First-principles data

tetragonal FeScGaAlN4 [I4/mmm]
functional: DFT (r2SCAN)
unit cell volume (Z = 4): 312.0 Å³
volume per atom: 9.750 Å³

tetragonal ordered In0.2Al0.8Sb [I-4m2]
functional: PET-MAD-S 1.6 (machine-learned potential)
unit cell volume: 611.3 Å³
number of atoms in the cell: 20

monoclinic TiSi2O6 [C2]
functional: MACE-MPA-0 (machine-learned potential)
unit cell volume: 274.0 Å³
number of atoms in the cell: 18

orthorhombic ordered In0.5Ga0.5P [Amm2]
functional: PET-OMAD-S+D3(BJ) (machine-learned potential)
unit cell volume: 703.7 Å³
number of atoms in the cell: 32
volume per atom: 21.99 Å³

rhombohedral B2NSb [R3m]
functional: PET-OMAD-S (machine-learned potential)
unit cell volume (hexagonal axes): 280.8 Å³
number of atoms in the cell: 24
volume per atom: 11.70 Å³

orthorhombic AgMg4Zn [Cmmm]
functional: DFT (r2SCAN)
unit cell volume (Z = 2): 231.9 Å³

tetragonal AuGaTe2 [P4/nmm]
functional: DFT (PBE)
unit cell volume (8 atoms): 199.5 Å³

monoclinic Ni8SbP2 [C2/m]
functional: PET-OMat-S (machine-learned potential)
unit cell volume: 265.9 Å³
number of formula units Z: 2
volume per atom: 12.09 Å³

tetragonal Sc3RuAg2 [P4/mmm]
functional: rev-vdW-DF2
unit cell volume: 110.8 Å³
number of atoms in the cell: 6
volume per atom: 18.46 Å³

Ni2Cu3Al3 [P-6m2]
functional: DFT (PBEsol)
unit cell volume: 103.3 Å³
number of atoms in the cell: 8

monoclinic YPtAg [P21/m]
functional: DFT (PBEsol)
unit cell volume (Z = 2): 118.7 Å³

cubic Ti4Cu9Zn3 [Pm-3m]
functional: DFT (r2SCAN)
unit cell volume (16 atoms): 207.0 Å³

triclinic SiO2 [P1]
functional: DFT (r2SCAN)
unit cell volume (Z = 4): 204.2 Å³

cubic HfAg2In [Fm-3m]
functional: PET-OMAD-S (machine-learned potential)
unit cell volume (Z = 4): 297.0 Å³
volume per atom: 18.56 Å³

triclinic LiCd2GaSe3S [P1]
functional: PET-OMat-S+D3(BJ) (machine-learned potential)
unit cell volume: 396.3 Å³
number of atoms in the cell: 16
volume per atom: 24.77 Å³

trigonal B2NP [P-3m1]
functional: rev-vdW-DF2
unit cell volume (8 atoms): 85.57 Å³
volume per atom: 10.70 Å³

tetragonal Ni3SiH [P4/mbm]
functional: DFT (r2SCAN)
unit cell volume: 89.10 Å³
number of formula units Z: 2
volume per atom: 8.910 Å³

tetragonal Ti4Ir2Co4NiPtAl4 [I-42m]
functional: DFT (PBEsol)
unit cell volume (32 atoms): 415.2 Å³

cubic MgMn [Pm-3m]
functional: DFT (r2SCAN)
unit cell volume: 35.38 Å³
number of formula units Z: 1

orthorhombic SrZnO2 [Pnma]
functional: r²SCAN+rVV10
unit cell volume: 217.1 Å³
number of formula units Z: 4
volume per atom: 13.57 Å³

Pb(AsF6)F3 [C2/c]
functional: DFT (r2SCAN)
unit cell volume (Z = 4): 659.1 Å³

cubic Cs2LiBiBr6 [Fm-3m]
functional: DFT (r2SCAN)
unit cell volume (Z = 4): 1400 Å³

tetragonal Nb4CrSi3 [I4/mcm]
functional: DFT (r2SCAN)
unit cell volume: 489.9 Å³
number of atoms in the cell: 32

trigonal Ta2C [P-31m]
functional: TM
unit cell volume: 123.2 Å³
number of formula units Z: 3
volume per atom: 13.69 Å³